Computed values

Crystal, Space group, Method, Result
rhombohedral Th3Sc3Zr4Pt7Au3Pb7Sn3, R3m, r2SCAN+rVV10, modulus of rigidity 51 GPa; elastic modulus 134 GPa
monoclinic scandium oxide fluoride, P2_1/c, r²SCAN, modulus of rigidity 69.1 GPa; elastic modulus 181 GPa; transverse contraction ratio 0.31; volumetric mass density 3.87 g/cm3; modulus of hydrostatic compression 154 GPa; Ranganathan–Ostoja-Starzewski anisotropy index 0.88
tetragonal LaCoGa5, P4/mmm, r²SCAN, modulus of rigidity 56.0 GPa; elastic modulus 138 GPa; transverse contraction ratio 0.23; volumetric mass density 7.01 g/cm3; modulus of hydrostatic compression 85.0 GPa; Ranganathan–Ostoja-Starzewski anisotropy index 0.04
tetragonal MgTiCu4Zn2, P4/mmm, r²SCAN, modulus of rigidity 46.1 GPa; elastic modulus 122 GPa; transverse contraction ratio 0.33; volumetric mass density 7.10 g/cm3; modulus of hydrostatic compression 118 GPa; Ranganathan–Ostoja-Starzewski anisotropy index 4.4
Fe5F18, P-31m, r2SCAN+U, modulus of rigidity 14 GPa; elastic modulus 35 GPa
tetragonal SrHfN2, P4/nmm, r²SCAN, modulus of rigidity 47.4 GPa; elastic modulus 126 GPa; transverse contraction ratio 0.33; volumetric mass density 7.33 g/cm3; modulus of hydrostatic compression 121 GPa; Ranganathan–Ostoja-Starzewski anisotropy index 2.5
Ti2TeS6, C2/m, r2SCAN+rVV10, modulus of rigidity 21.3 GPa; elastic modulus 53.6 GPa; transverse contraction ratio 0.26; volumetric mass density 3.55 g/cm3; modulus of hydrostatic compression 28.0 GPa; Ranganathan–Ostoja-Starzewski anisotropy index 9.3
cubic Y8Pd24Al, Pm-3m, r²SCAN, modulus of rigidity 50.4 GPa; elastic modulus 135 GPa; transverse contraction ratio 0.34; volumetric mass density 9.62 g/cm3; modulus of hydrostatic compression 138 GPa; Ranganathan–Ostoja-Starzewski anisotropy index 0.00
CaThAu2Sn2, P-4m2, r²SCAN, modulus of rigidity 34 GPa; elastic modulus 90 GPa
monoclinic VPd2Pt8, C2/m, r²SCAN, modulus of rigidity 81.8 GPa; elastic modulus 221 GPa; transverse contraction ratio 0.35; volumetric mass density 18.4 g/cm3; modulus of hydrostatic compression 243 GPa; Ranganathan–Ostoja-Starzewski anisotropy index 0.46
tetragonal Ba2SrBN3, P4/mmm, r²SCAN, modulus of rigidity 15.5 GPa; elastic modulus 43.2 GPa; transverse contraction ratio 0.39; volumetric mass density 4.97 g/cm3; modulus of hydrostatic compression 65.0 GPa; Ranganathan–Ostoja-Starzewski anisotropy index 11
C22H19NOSe, P1, r2SCAN+rVV10, modulus of rigidity 3.8 GPa; elastic modulus 10.2 GPa; transverse contraction ratio 0.35; volumetric mass density 1.49 g/cm3; modulus of hydrostatic compression 10.9 GPa; Ranganathan–Ostoja-Starzewski anisotropy index 1.3
monoclinic Hf3Zr2N4, C2/m, r²SCAN, modulus of rigidity 125 GPa; elastic modulus 317 GPa; transverse contraction ratio 0.27; volumetric mass density 10.9 g/cm3; modulus of hydrostatic compression 228 GPa; Ranganathan–Ostoja-Starzewski anisotropy index 0.04
rhombohedral Ni2IrPdAl4, R-3m, r²SCAN, modulus of rigidity 74.2 GPa; elastic modulus 197 GPa; transverse contraction ratio 0.33; volumetric mass density 8.43 g/cm3; modulus of hydrostatic compression 189 GPa; Ranganathan–Ostoja-Starzewski anisotropy index 1.5
rhombohedral ZnGaAsS, R3m, r2SCAN+rVV10, modulus of rigidity 42 GPa; elastic modulus 106 GPa
orthorhombic Mg2(PO4)Cl, Pna2_1, r²SCAN, modulus of rigidity 38.6 GPa; elastic modulus 100 GPa; transverse contraction ratio 0.30; volumetric mass density 2.85 g/cm3; modulus of hydrostatic compression 81.5 GPa; Ranganathan–Ostoja-Starzewski anisotropy index 0.32